With r²SCAN, we obtain for ZrVF6 in Fm-3m a net magnetic moment of 0.00 μB/atom. With HSE06, we obtain for Ac₃BiO₇ in Cmcm a net magnetic moment of 0.00 μB/atom. Calculations on InGaTi5Sb7 in R3m with TASK yield a net magnetic moment of 0.37 μB/atom. Calculations on AlCo₂Ti in Fm3̄m (using the TiAg₂Al cell parameters) with PBEsol yield a net magnetic moment of 0.26 μB/atom. As measured, unstrained AlCo2Ti (L2_1, Fm-3m) has a saturation moment per atom of 0.177 μB. With r²SCAN+U, we obtain for Cl₆KNpV in P3̄1c a net magnetic moment of 0.78 μB/atom. Calculations on S₂Se₄V₂Zr in C2/m with BEEF-vdW yield a net magnetic moment of 0.23 μB/atom. Calculations on CuCl3 in C2/m (-1.2% uniaxial strain along [001]) with rVV10 yield a net magnetic moment of 0.00 μB/atom. With AM05, we obtain for Li₂MnSe₄Si in I4̄2m (ε_biax = +1.5% in the (001) plane) a net magnetic moment of 0.62 μB/atom. Calculations on NiPd₆Zn in P4/mmm with r²SCAN yield a net magnetic moment of 0.29 μB/atom. With PBEsol, we obtain for CuAu-I-type MnPt (ε_biax = +2% in the (100) plane) a net magnetic moment of 0.00 μB/atom. Calculations on Hf2Sn in Pnma with r²SCAN yield a net magnetic moment of 0.00 μB/atom. Calculations on Ir₄V₃W in Cmmm with r²SCAN yield a net magnetic moment of 0.09 μB/atom. Calculations on alpha-Bi2O3 in P21/c with r²SCAN+rVV10 yield a net magnetic moment of 0.00 μB/atom. With PBEsol, we obtain for CoFe₃MnNi in P4mm (ε_biax = -1.6% in the (001) plane) a net magnetic moment of 1.78 μB/atom. With r²SCAN+U+rVV10, we obtain for I₆NiTl₂ in C2/m a net magnetic moment of 0.02 μB/atom. Calculations on Ga₂Pu in P6/mmm with r²SCAN yield a net magnetic moment of 1.93 μB/atom.